DFT results

[r²SCAN+rVV10] Fm-3m NbC(100) deposited on P-4m2 AlGaAs2(112) [zincblende (110)]: shortest distance across = 2.18 Å, interface dipole = -1.07 eV